Calculated properties

[r2SCAN] intermetallic TmNi₃Zn₉ (No. 12): shear modulus = 54 GPa, Young's modulus = 141 GPa
[r2SCAN] BaHO₂Sc (No. 154): mean Bader basin volume (Ba) = 23.4 Å³, mean Bader basin volume (Sc) = 8.9 Å³, mean Bader basin volume (O) = 14.5 Å³, mean Bader basin volume (H) = 10.6 Å³
[HISS+SOC] intermetallic Ni₄Cu₅Al₃ (No. 156): calculated band gap = 0.00 eV
[r2SCAN+rVV10] intermetallic BaSrMgRh (No. 160): absorption of a small sphere in water (400 to 700 nm) = 29 μm²/μm³, absorption of a small sphere in water (700 to 1350 nm) = 8.2 μm²/μm³
[r2SCAN] Ca2AuN (Cmcm), (010) surface, ending in Au over Ca: outer atoms move out from slab middle (Au) = -0.14 Å
[r2SCAN] HgO₃Te (No. 2): strongest infrared line = 609 cm-1, strongest infrared line's intensity = 522 km/mol, total infrared intensity = 3114 km/mol, highest polar longitudinal frequency = 737 cm-1
[r2SCAN] intermetallic FeIr₂ (No. 139): permittivity at 633 nm (ε1) = -14, permittivity at 633 nm (ε2) = 41
[r2SCAN] intermetallic Sc₅RhPd₂ (No. 55): wavelength (dip in reflectance) = 420 nm, reflectance (dip in reflectance) = 40 %
[r2SCAN+rVV10] HoPSe₄ (No. 2): mean Bader basin volume (Ho) = 16.2 Å³, mean Bader basin volume (P) = 14.5 Å³, mean Bader basin volume (Se) = 32.3 Å³
[r2SCAN with HSE06 band edges] BaIn2O4 (P21/m), In vacancy, site 2e at 0.84 0.25 0.89, in the growth that favours it most: formation energy with Fermi level at valence band top (charge +3) = 2.86 eV, formation energy with Fermi level at valence band top (charge +2) = 3.04 eV, formation energy with Fermi level at valence band top (charge +1) = 3.67 eV, formation energy with Fermi level at valence band top (charge 0) = 4.53 eV, formation energy with Fermi level at valence band top (charge -2) = 7.46 eV, formation energy with Fermi level at valence band top (charge -3) = 9.28 eV
[r2SCAN] B₄S₇Sr (No. 31) (remark: signs depend on the cell's orientation): Pockels coefficient (r33) = 1.88 pm/V, Pockels coefficient (r51) = -1.01 pm/V, Pockels coefficient (r23) = -0.65 pm/V, Pockels coefficient (r42) = -0.37 pm/V, Pockels coefficient (r13) = -0.34 pm/V
[r2SCAN+rVV10] NpBr4F (I4/m): mean electron effective mass = 11.00 electron masses
[r2SCAN] intermetallic Sr₂Au₅Ga₃ (No. 115): calculated band gap with spin-orbit coupling = 0.00 eV
[r2SCAN] indium gallium phosphide In₆GaP₇ (No. 146): formation energy = -0.39 eV per atom
[r2SCAN] Ge5Te6 (C2), (10-1) surface: surface energy = 0.20 J/m²
[r2SCAN+U+rVV10] molybdenum bromide MoBr₃ (No. 193), at 600 K: lattice thermal conductivity within one 100 nm grain (a) = 0.26 W/(m K), lattice thermal conductivity within one 100 nm grain (b) = 0.26 W/(m K), lattice thermal conductivity within one 100 nm grain (c) = 3.8 W/(m K)